Simulation summary

At the r²SCAN shifted to the HSE06 gap level, Mg2ZrS4 (Cmcm) shows a refractive index in the long-wavelength limit of 2.73, a high-frequency dielectric constant of 7.47, an index of refraction at 589 nm of 2.94, a long-wavelength birefringence of 0.204, a birefringence Δn at 589 nm of 0.238 and a direct optical absorption onset E_onset at 1 μm⁻¹ of 1.38 eV.
At the r²SCAN+rVV10 level, orthorhombic ordered Rb0.5Li0.5Cl (Cmcm, no. 63) shows a V/N of 26.0 A^3/atom.
At the r²SCAN+U level, Be4Al7CrO16 (Pm) shows a site magnetic moment (max.) of 2.43 μ_B, a spontaneous magnetization of 0.00 T and an energy of the lowest non-ferromagnetic order relative to the ferromagnetic state of -1 meV per magnetic atom.
According to DFT-r2SCAN, tetragonal MnCo2InN (P4/mmm, no. 123) has a bulk elastic modulus of 178 GPa.